Compound	Symmetry	Case	observed	Functional	Remark	Result
ordered Mg<sub>0.25</sub>Cd<sub>0.75</sub>Te	No. 215	conduction electrons	-	HSE06 with spin–orbit coupling	-	S at carrier concentration 1e+18 cm⁻³ and T = 300 K -232 uV/K; S at carrier concentration 1e+19 cm⁻³ and T = 300 K -81 uV/K; S at carrier concentration 1e+20 cm⁻³ and T = 300 K -22 uV/K
Pb<sub>5</sub>(PO<sub>4</sub>)<sub>3</sub>F	No. 176	-	-	DFT (r2SCAN)	-	Pugh ratio (K/G) 2.62; longitudinal sound velocity 3.95 km/s; speed of sound (transverse waves) 1.99 km/s; average speed of sound 2.23 km/s; Debye characteristic temperature 269 K; glass limit of κ<sub>lat</sub> 0.73 W m-1 K-1
La<sub>4</sub>O<sub>4</sub>(O<sub>2</sub>)<sub>3</sub>	No. 12	-	-	DFT (r2SCAN)	-	modulus of elasticity in shear 34 GPa; modulus of elasticity 86 GPa
magnesium nickel hydride MgNi<sub>2</sub>H<sub>3</sub>	No. 64	-	-	DFT (r2SCAN)	-	elastic constant C<sub>11</sub> 187 GPa; elastic constant C<sub>12</sub> 88.8 GPa; elastic constant C<sub>13</sub> 74.5 GPa; elastic constant C<sub>22</sub> 247 GPa; elastic constant C<sub>23</sub> 95.1 GPa; elastic constant C<sub>33</sub> 210 GPa
A-lanthanum(III) oxide	-	vacancy–vacancy complex (VLa–VO)	-	hybrid DFT (HSE06)	the host may rearrange around v_La–v_O(+2); a lower state of v_La–v_O(+2) may be missing	net spin magnetic moment m<sub>s</sub> at defect charge +2 1 μB
WMoSeS<sub>3</sub>	No. 156	-	-	r²SCAN+rVV10	-	electron effective mass 0.67 m_e
skutterudite iridium triarsenide	-	iridium monovacancy (VIr)	-	r²SCAN with HSE06 band edges	further charges may be stable	zero-phonon line for electron capture in charge state -2 0.58 eV; lattice relaxation energy for electron capture by the -2 charge state 0.06 eV; emission maximum assuming radiative electron capture by a center of charge -2 0.52 eV; luminescence band width at 300 K for capture of an electron by the defect with charge -2 0.13 eV
Gd-Ga compound GdGa	No. 63	-	-	DFT (r2SCAN)	-	ħω_p (intraband, unscreened) 3.41 eV; smallest principal value of unscreened ħω_p 2.75 eV; lowest plasmon energy ħω_pl 13.16 eV; opaque-surface solar absorptance α<sub>sol</sub> 53 %; visible light transmittance of a 10 nm film 36 %; energy width ΔE of the hyperbolic window 0.00 eV
Pb<sub>2</sub>GeS<sub>4</sub>	No. 14	-	-	r²SCAN+rVV10	without LO-TO splitting	highest-frequency Γ mode without LO–TO splitting 413 cm⁻¹
Co-Al compound Co<sub>7</sub>Al<sub>3</sub>	No. 12	-	-	DFT (r2SCAN)	-	saturation magnetic polarisation J<sub>s</sub> 1.08 T; Fermi-level spin polarization -37 %
Zr3N4	R-3m	-1.6% biaxial strain in the (0001) plane	unstrained Zr3N4 (cubic Th3P4 type, I-43d): band gap 1.6 eV (direct; spectroscopy combined with theory, soft X-ray spectroscopy)	hybrid DFT (HSE06)	-	theoretical bandgap 1.77 eV
YZnInSe3	Cmcm	-	-	r²SCAN with spin–orbit coupling	-	undoped thermopower S at 900 K with relaxation time inversely proportional to the DOS 731 uV/K
potassium silver bismuth chloride KAg<sub>2</sub>BiCl<sub>6</sub>	No. 146	-	-	r²SCAN+rVV10	-	E_above_hull 34 meV/atom; cohesive energy E<sub>c</sub> 2.98 eV atom⁻¹; ρ 4.12 g/cc; E<sub>form</sub> (SOC) -1.170 eV atom⁻¹
scandium copper silicide ScCuSi	No. 62	-	-	PET-OMat-S (machine-learned potential)	-	mean atomic volume 15.7 A^3/atom
PdSb2	Pa-3	(111) surface, ending in Sb over 4 Pd and, on the other side, ending in 3 Sb over 3 Sb	-	DFT (r2SCAN)	-	γ<sub>avg</sub> 0.86 J/m^2; directionally averaged mean tensile surface stress f 0.7 N/m
europium	No. 194	-	Eu (phase not stated): band gap 0 eV (metallic, no gap)	hybrid DFT (HSE06)	-	theoretical bandgap 0.00 eV
Ba-Au-Zn-Sn compound BaAu<sub>2</sub>ZnSn	No. 119	-	-	DFT (r2SCAN)	-	volume-normalized absorption cross section of a small nanosphere in water (400–700 nm) 22 μm²/μm³; volume-normalized absorption cross section of a small nanosphere in water (700–1350 nm) 4.5 μm²/μm³
platinum gallium silicide Pt<sub>8</sub>Ga<sub>2</sub>Si	No. 12	-	-	DFT (r2SCAN)	-	colour parameter L* 80; redness (a*) 0.00; b* value 3; chroma C* 4
diindium tritelluride	No. 9	conduction electrons	-	r²SCAN with spin–orbit coupling	The undoped crystal's own electrons and holes change the coefficient by 10 μV/K or more up to 10¹⁸ per cm³ at 900 K, and the second set's often at heavier doping and lower temperature too. Those values hang on the gap, and on giving electrons and holes the same relaxation time. r2SCAN usually makes a gap too narrow. HSE06 gives these bands a gap of 1.03 eV	S at carrier concentration 1e+18 cm⁻³ and T = 600 K -395 uV/K; S at carrier concentration 1e+19 cm⁻³ and T = 600 K -234 uV/K; S at carrier concentration 1e+20 cm⁻³ and T = 600 K -167 uV/K; S at carrier concentration 1e+21 cm⁻³ and T = 600 K -100 uV/K
strontium tin iodide SrSnI<sub>4</sub>	No. 12	-	-	strained cells' stresses (r²SCAN+rVV10)	-	longitudinal modulus used as AMSET input 22 GPa
copper cobalt plutonium oxide CuCoPu<sub>2</sub>O<sub>8</sub>	No. 65	-	-	r²SCAN+U	-	electron DOS effective mass 9.0 m_e; effective conduction band density of states (300 K) 6.8e+20 cm⁻³; energy distance to the next-lowest conduction band with the same spin orientation 0.00 eV; effective hole mass 3.7 m_e; m<sub>dh</sub>* 7.5 m_e; effective density of states in the valence band at 300 K 5.1e+20 cm⁻³
CaZr<sub>2</sub>TeO<sub>8</sub>	No. 65	nickel on the zirconium site (NiZr), growth conditions most conducive to defect formation	-	r²SCAN with HSE06 band edges	-	E<sub>form</sub> at the VBM (q = -1) 4.26 eV; E<sub>form</sub> at the VBM (q = -2) 6.15 eV; E<sub>form</sub> at the VBM (q = -3) 10.05 eV
Nb<sub>4</sub>N<sub>5</sub> (001)/potassium hexachloroplatinate (100) junction	-	-	-	r²SCAN+rVV10	-	shortest distance across the interface 2.41 Å; interfacial dipole shift -1.04 eV
Y-Ni-Ga compound Y<sub>2</sub>NiGa<sub>3</sub>	No. 8	-	-	DFT (r2SCAN)	-	real permittivity ε′ at 633 nm 1.5; imaginary part of the relative permittivity at 633 nm 18